Computed values

MACE-MPA-0 (machine-learned potential) run on cubic dititanium carbide finished: unit cell volume (Z = 16) = 637.9 Å³
PET-MAD-S 1.6 (machine-learned potential) run on AgCuAl (Ama2) finished: volume of the unit cell (12 atoms) = 171.5 Å³
MS-PBEl run on NiIrZrSi2 (I-4m2, #119) finished: volume of the conventional unit cell (10 atoms) = 144.6 Å³
MACE-MPA-0 (machine-learned potential) run on Zn3FeTi2 (R-3m, #166) finished: unit cell volume (hexagonal axes) = 262.3 Å³, number of atoms in the cell = 18
SevenNet-l3i5 (machine-learned potential) run on MoNb (Cmmm, #65) finished: unit-cell volume (Z = 2) = 67.85 Å³, volume per atom = 16.96 Å³
vdW-DF3-opt1 run on kesterite-type copper zinc tin sulfide finished: cell volume V = 314.6 Å³, number of atoms in the cell = 16
AM05 run on Ru2YGeSi (I4mm, #107) finished: unit-cell volume (Z = 2) = 166.9 Å³
r2SCAN+U run on Cu2V3WP6O24 (P1, #1) finished: volume of the unit cell = 450.4 Å³, number of formula units Z = 1